Simulation summary

r²SCAN gives Ga5As3Te3 (Pmm2, No. 25) a volume of the unit cell (11 atoms) of 292.3 Å³.
r²SCAN+rVV10 gives RbTe2O4Cl (P4/mmm, No. 123) a volume of the unit cell (Z = 1) of 135.0 Å³ and a volume per atom of 16.88 Å³.